Simulation summary

Crystal; Symmetry; Theory; Heat of formation [eV/atom]
NpCuBa2S5; Cmc21, orthorhombic; r2SCAN+rVV10; -1.79
InRuNi2C; P4/mmm; r2SCAN; -0.05
Mn2Pt5Al; Pbam; r2SCAN; -0.77
KRhVS3; P21/m; r2SCAN; -1.06